* Al4Sb3As in P21: DFT-HSE06 (remark: doubtful: it includes the strain energy of another functional's geometry) AlAs–AlSb mixing energy (Pa-3 endmembers as reference) 19.05 meV per atom